Calculated properties

Formula, Space group, Case, Method, Result
GaAlN2, P4/nmm, at 8 GPa, HSE, theoretical direct band gap 3.939 eV
cubic InPtMg, "F-43m, #216", "(110) slab, 8.9 Å film", GGA-PBEsol, average DOS within approximately ±0.2 eV of the Fermi level 0.431 states/eV per atom
InAl2As3, Imm2, -, PET-MAD-S 1.6 (machine-learned potential), wavenumber of the lowest-lying optical phonon at the Brillouin zone centre (negative if imaginary) 70.71 1/cm; average lattice thermal conductivity at 300 K 25.41 W/mK; average lattice thermal conductivity of the isotopically pure crystal at 300 K 25.47 W/mK
tetragonal PdIrYGe2, "I-4m2, #119", -, r²SCAN, Ge-site V_zz -4.28 ×10²¹ V/m²; Ge-site field-gradient asymmetry parameter 0.66; absolute value of eQV_zz/h at the germanium nucleus 20.3 MHz; highest NQR transition frequency for Ge 3.26 MHz